Crystal & Symmetry & Theory & Electronic part of the relative permittivity from the PBEsol functional \\
\hline
triclinic ordered Na$_{0.5}$Li$_{0.5}$WNF$_4$ & P1 & PBEsol, on the structure from r2SCAN & 2.76 \\
tetragonal Tl$_3$CoCl$_5$ & I4/mcm & PBEsol, on the structure from r2SCAN+U & 4.75 \\